compound; symmetry; functional; remark; result
TiSiC2; P3m1; PBE; -; "cell volume V 189.2 Å³; number of formula units Z 4"
GaFe3N; Pm-3m; PBEsol; doubtful: a missing or small moment may come from starting with too little spin, or none; "cell volume V (5 atoms) 49.93 Å³; volume per atom 9.985 Å³"